Simulation summary

crystal, space group, theory, calculated difference between the lowest direct and fundamental band gaps (E_dir − E_g) in DD-RSH-CAM [eV]
Ca3SbP, Pm-3m, DD-RSH-CAM with spin-orbit coupling, 0.00